Na2Ca8Pb3Bi2 (I4/mmm)
functional: PBE
calculated minimum direct energy gap: 0.68 eV

LaMoN3 (Pna21, no. 33)
functional: HSE06
calculated minimum direct energy gap: 1.73 eV

NaBaP (P-62m)
functional: HSE06
calculated minimum direct energy gap: 1.56 eV

CsLiSO4 (lithium caesium sulphate) (P31c, no. 159)
functional: HSE06
calculated minimum direct energy gap: 7.25 eV

Ag5Mn4O10 (P1, no. 1)
functional: r2SCAN+U
calculated minimum direct energy gap: 0.25 eV

Li2FeO3 (Cc)
functional: r2SCAN+U
calculated minimum direct energy gap: 0.79 eV

Cs2Sn2BrCl5 (Pmc21)
functional: HSE06
calculated minimum direct energy gap: 2.88 eV
calculated SOC-corrected band gap: 2.75 eV

Ca3PbS4 (R-3m, no. 166)
functional: HSE06
calculated minimum direct energy gap: 2.99 eV
mass per unit volume: 3.93 g/cm3
energy relative to the most stable decomposition products: 13 meV atom⁻¹